When CsGdCdSe3 (Cmcm) is calculated with HSE06+D3, the calculated band gap is 3.08 eV. In experiments on CsGdCdSe3 (Cmcm), the band gap is 2.6 eV (single crystal, (010) face).
We ran r2SCAN shifted to the HSE06 gap on Ca2(O2)F2 (C2/m) and found that its refractive index at long wavelengths is 1.59, its electronic permittivity is 2.52, its refractive index at 589 nm is 1.60, its birefringence at long wavelengths is 0.115, its birefringence at 589 nm is 0.120 and its Abbe number is 74.
We ran r2SCAN meta-GGA on As in place of Si at the interface of TiSi(010) on Si(110) (1.59×10¹⁴ per cm²) (remark: an idealized interface; this method failed its lab check) and found that its electron barrier is 0.31 eV and its hole barrier is 0.47 eV.
When Li2InBiCl6 (R-3) is calculated with DFT-LDA (remark: doubtful: it includes the strain energy of another functional's geometry), the energy of formation is -1.42 eV per atom.
We ran r2SCAN+U on CaMn3O4 (Pm-3m) and found that its mean linear thermal expansion at 300 K in the full quasi-harmonic approximation by r2SCAN+U is 16.4 10⁻⁶/K and its share of the positive part of the expansion at 300 K that modes with a negative Grüneisen parameter cancel, by r2SCAN+U is 0.00 %.
We ran HSE06 + spin-orbit coupling on holes in Y2Ag2Te3Se (Cm) and found that its highest power factor over relaxation time (300 K) is 3.5 ×10¹⁰ W/(m K² s), its highest power factor over relaxation time (600 K) is 15 ×10¹⁰ W/(m K² s) and its highest power factor over relaxation time (900 K) is 31 ×10¹⁰ W/(m K² s).
We ran r2SCAN+U+rVV10 on Cs3CoBr5 (I4/mcm) and found that its highest phonon frequency is 256 cm-1, its highest longitudinal phonon frequency at gamma is 255 cm-1, its mean phonon frequency is 85 cm-1, its Debye temperature of the mean phonon frequency is 164 K, its widest phonon gap is 76 cm-1 and its zero point energy is 15.9 meV/atom.
We ran r2SCAN + spin-orbit coupling on holes in RbTbS2 (R-3m) and found that its Seebeck coefficient at 900 K (doping 1e+18 per cm³) is 719 μV/K, its Seebeck coefficient at 900 K (doping 1e+19 per cm³) is 522 μV/K, its Seebeck coefficient at 900 K (doping 1e+20 per cm³) is 328 μV/K and its Seebeck coefficient at 900 K (doping 1e+21 per cm³) is 166 μV/K.
We ran LAK on TaNbMo3 (I4mm) and found that its volume is 17.3 Å³ per atom.
We ran r2SCAN meta-GGA on the (101) surface of Fe2C (Pnnm) and found that its adsorption energy of H by r2SCAN is -0.12 eV, its adsorption energy of N by r2SCAN is -0.49 eV and its adsorption energy of H less that of N by r2SCAN is 0.371 eV.
We ran r2SCAN+rVV10 on K2Rh2USe6 (C2/m) and found that its hole mass (along b) is 27 m_e and its hole mass (at 18° from the normal to the bc plane) is 44 m_e.
When LiRa2IO6 (Fm-3m) is calculated with r2SCAN meta-GGA, the field gradient Vzz (Li) is 0.00 ×10²¹ V/m², the field gradient Vzz (Ra) is 0.00 ×10²¹ V/m², the field gradient Vzz (I) is 0.00 ×10²¹ V/m², the field gradient Vzz (O) is 14.5 ×10²¹ V/m², the field gradient's asymmetry (O) is 0.00 and the quadrupole coupling size (O) is 8.98 MHz.
We ran r2SCAN meta-GGA on BaSr(SeO3)2 (R-3) and found that its bulk modulus is 49 GPa.
When PrBi2 (P21/c) is calculated with r2SCAN+rVV10, the density is 9.63 g/cm³, the energy above competing phases is 22 meV/atom and the states at Fermi level is 0.22 per eV per atom.
When W on Sb's site in double perovskite Ba2YSbO6 (Fm-3m) is calculated with HSE06 hybrid DFT, the transition level above valence band (+1/0) is 3.73 eV, the transition level below conduction band (+1/0) is 1.99 eV, the transition level above valence band (0/-1) is 4.36 eV and the transition level below conduction band (0/-1) is 1.36 eV.
When Lu3Bi2SbO6 (C2/m) is calculated with GGA-PBEsol, the bulk modulus is 120 GPa.
When SrPd2Ge (P63/mmc) is calculated with r2SCAN meta-GGA, the unscreened plasma energy of free electrons is 6.11 eV, the least unscreened plasma energy over polarisations is 2.35 eV, the lowest plasmon is 10.88 eV, the plasmonic quality −ε1/ε2 at 633 nm is 0.61, the sunlight absorbed by an opaque piece is 37 % and the daylight through a 10 nm film is 49 %.
We ran a fit to the RPA's screening (on r2SCAN's bands) on Y2HfO5 (Cmcm) and found that its inverse range of the screening is 1.36 Å⁻¹.
We ran r2SCAN meta-GGA on Ac3Pa2N5S2 (I4/mmm) and found that its field gradient Vzz (Pa) is 37.2 ×10²¹ V/m², its field gradient's asymmetry (Pa) is 0.00, its field gradient Vzz (S) is -1.48 ×10²¹ V/m², its field gradient's asymmetry (S) is 0.00, its quadrupole coupling size (S) is 2.48 MHz and its highest NQR line (S) is 1.24 MHz.
We ran HSE06 hybrid DFT on the H–Ag complex (H_i–Ag_Zn) in zincblende ZnS (remark: shallow levels aren't counted) and found that its highest stable charge is 1 e and its lowest stable charge is -2 e.
We ran r2SCAN meta-GGA on Cu2MnGeS4 (I-42m) and found that its isochoric specific heat at 298 K is 0.471 J/(g K).
When a V3As2(210) slab (P4/m) (V termination above VAs2) is calculated with r2SCAN meta-GGA, the work function is 4.08 eV.
When Ba2SiTe5 (Pnma) is calculated with r2SCAN+rVV10, the nearest neighbours (Si–Te) is 2.50 Å, the nearest neighbours (Te–Te) is 2.81 Å and the nearest neighbours (Ba–Te) is 3.54 Å.
We ran HSE06 hybrid DFT on Ir4AgCu (Amm2) and found that its energy of formation is 0.39 eV per atom.